DFT results

PtCu₃ (No. 139) was studied in r2SCAN (remark: doubtful: two programs disagree under PBEsol), where its refractive index at 193 nm equals 1.275.